According to r2SCAN, ZrIrPt2 (P4/mmm) has an average Zr Bader charge of 1.92 e, an average Ir Bader charge of -0.60 e and an average Pt Bader charge of -0.66 e.

At the r²SCAN+rVV10 level, TlTaH2Cl8 (P-1) shows an average Tl Bader charge of 0.82 e, an average Ta Bader charge of 2.62 e, an average H Bader charge of 0.37 e and an average Cl Bader charge of -0.52 e.

At the r2SCAN level, MgHfF6 (R-3) shows an average Mg Bader charge of 1.81 e, an average Hf Bader charge of 2.95 e and an average F Bader charge of -0.79 e.

According to r2SCAN, La2Cu3InSn4 (P-4m2) has an average La Bader charge of 1.49 e, an average Cu Bader charge of -0.37 e, an average In Bader charge of 0.04 e and an average Sn Bader charge of -0.47 e.

At the r2SCAN level, Ti4Nb2In3N3 (C2/c) shows an average Ti Bader charge of 1.43 e, an average Nb Bader charge of 1.04 e, an average In Bader charge of -0.72 e and an average N Bader charge of -1.87 e.

At the r²SCAN+rVV10 level, CsK2CdBr5 (I4/mcm) shows an average Cs Bader charge of 0.85 e, an average K Bader charge of 0.85 e, an average Cd Bader charge of 1.00 e and an average Br Bader charge of -0.71 e.

According to r²SCAN+U, Co3(AsO4)2 (P21/c) has an average Co Bader charge of 1.46 e, an average As Bader charge of 2.82 e and an average O Bader charge of -1.25 e.

At the r2SCAN level, CsNi(CN)2Br (I4/mmm) shows an average Cs Bader charge of 0.88 e, an average Ni Bader charge of 1.04 e, an average C Bader charge of 0.85 e, an average N Bader charge of -1.46 e and an average Br Bader charge of -0.68 e.

At the r2SCAN level, VPd6Zn (P4/mmm) shows an average V Bader charge of 1.32 e, an average Pd Bader charge of -0.31 e and an average Zn Bader charge of 0.54 e.

At the r²SCAN+U level, V2O2(AsO4) (P212121) shows an average V Bader charge of 2.10 e, an average As Bader charge of 2.86 e and an average O Bader charge of -1.18 e.

At the r²SCAN+rVV10 level, RbTlHfSe3 (P21/m) shows an average Rb Bader charge of 0.79 e, an average Tl Bader charge of 0.50 e, an average Hf Bader charge of 2.10 e and an average Se Bader charge of -1.13 e.

According to r2SCAN, Mg3NF3 (Pm-3m) has an average Mg Bader charge of 1.75 e, an average N Bader charge of -2.40 e and an average F Bader charge of -0.94 e.

At the r²SCAN+rVV10 level, Na2ZnGeSe4 (I-4) shows an average Na Bader charge of 0.86 e, an average Zn Bader charge of 0.82 e, an average Ge Bader charge of 1.07 e and an average Se Bader charge of -0.90 e.

According to r²SCAN+rVV10, Y3Bi2As (I4/mmm) has an average Y Bader charge of 1.74 e, an average Bi Bader charge of -1.67 e and an average As Bader charge of -1.89 e.

At the r²SCAN+rVV10 level, In(SeO3)Cl (Pbca) shows an average In Bader charge of 1.98 e, an average Se Bader charge of 2.14 e, an average Cl Bader charge of -0.61 e and an average O Bader charge of -1.17 e.

At the r2SCAN level, Sr2CaAg9 (R-3m) shows an average Sr Bader charge of 1.31 e, an average Ca Bader charge of 1.45 e and an average Ag Bader charge of -0.45 e.

At the r2SCAN level, Li2AgSiF8 (Cmmm) shows an average Li Bader charge of 0.93 e, an average Ag Bader charge of 1.29 e, an average Si Bader charge of 3.42 e and an average F Bader charge of -0.82 e.

According to r2SCAN, Chevrel-phase BiMo6Se8 has an average Bi Bader charge of 1.14 e, an average Mo Bader charge of 0.83 e and an average Se Bader charge of -0.76 e.

According to r2SCAN, Zr3InB (Pm-3m) has an average Zr Bader charge of 1.33 e, an average In Bader charge of -1.61 e and an average B Bader charge of -2.38 e.

At the r²SCAN+rVV10 level, AlH2Cl3 (Cmcm) shows an average Al Bader charge of 2.47 e, an average H Bader charge of 0.00 e and an average Cl Bader charge of -0.82 e.

According to r2SCAN, Li2GdIO6 (R-3) has an average Li Bader charge of 0.90 e, an average Gd Bader charge of 2.27 e, an average I Bader charge of 3.71 e and an average O Bader charge of -1.30 e.

According to r2SCAN, Zr2RhPt3Si4 (P-4m2) has an average Zr Bader charge of 1.75 e, an average Rh Bader charge of -0.84 e, an average Pt Bader charge of -2.10 e and an average Si Bader charge of 0.91 e.

At the r2SCAN level, YScIr2 (Cmmm) shows an average Y Bader charge of 1.67 e, an average Sc Bader charge of 1.65 e and an average Ir Bader charge of -1.66 e.

According to r2SCAN, ScNi2Sb (P63/mmc) has an average Sc Bader charge of 1.59 e, an average Ni Bader charge of -0.64 e and an average Sb Bader charge of -0.30 e.

At the r2SCAN level, Y2Co5Zn5 (Pmmm) shows an average Y Bader charge of 1.69 e, an average Co Bader charge of -0.39 e and an average Zn Bader charge of -0.28 e.

At the r2SCAN level, Ca2ZnPN (P21/m) shows an average Ca Bader charge of 1.45 e, an average Zn Bader charge of 0.48 e, an average P Bader charge of -1.54 e and an average N Bader charge of -1.84 e.

According to r2SCAN, IrSbS (Pbca) has an average Ir Bader charge of -0.22 e, an average Sb Bader charge of 0.80 e and an average S Bader charge of -0.59 e.

According to r2SCAN, K2PdS2 (Immm) has an average K Bader charge of 0.80 e, an average Pd Bader charge of 0.21 e and an average S Bader charge of -0.91 e.

At the r²SCAN+rVV10 level, AuSbTe (C2/c) shows an average Au Bader charge of -0.43 e, an average Sb Bader charge of 0.52 e and an average Te Bader charge of -0.08 e.

At the r2SCAN level, Sc2Zn15Ga2 (R-3m) shows an average Sc Bader charge of 1.52 e, an average Zn Bader charge of -0.17 e and an average Ga Bader charge of -0.24 e.

According to r2SCAN, CaRhZnGa2 (I-4m2) has an average Ca Bader charge of 1.41 e, an average Rh Bader charge of -0.90 e, an average Zn Bader charge of -0.02 e and an average Ga Bader charge of -0.25 e.

According to r2SCAN, TlHgAlF6 (Imma) has an average Tl Bader charge of 0.93 e, an average Hg Bader charge of 1.36 e, an average Al Bader charge of 2.64 e and an average F Bader charge of -0.82 e.